Computed values

HfLi₂P₂ in P-3m1 / r2SCAN / net magnetization 0.00 μ_B/atom
Be₂Mo₂Zr in P4/mbm / r2SCAN / net magnetization 0.00 μ_B/atom
Sr2MoO5 in P4mm / r2SCAN / net magnetization 0.00 μ_B/atom
As₂MnO₇ in C2 / r2SCAN / net magnetization 0.00 μ_B/atom
GaHPbSr in P3m1 / HSE06 / net magnetization 0.00 μ_B/atom
RbSn in P4₂/n / r2SCAN / net magnetization 0.00 μ_B/atom
B₂GaLuO₆ in R-3 / PBE / net magnetization 0.00 μ_B/atom
FNb₂S₂ in I4/mmm / PBE / net magnetization 0.00 μ_B/atom
CdIn2Te4 in I-42m / r²SCAN+rVV10 / net magnetization 0.00 μ_B/atom
F₆PdV in P-1 / r²SCAN+U / net magnetization 0.00 μ_B/atom
Ge₂Th₃ in P4/mbm / PBE / net magnetization 0.00 μ_B/atom
ordered Cs₀.₇₅Na₀.₂₅Ge in Cmcm / r2SCAN / net magnetization 0.00 μ_B/atom
Co₂CuFeS₄ in C2 / r²SCANh / net magnetization 0.00 μ_B/atom
BiLi₂Na in Fm-3m / r2SCAN / net magnetization 0.00 μ_B/atom
YP5 in P21/m / r²SCAN+rVV10 / net magnetization 0.00 μ_B/atom
Au₂Ge₂Sr in I4/mmm / r2SCAN / net magnetization 0.00 μ_B/atom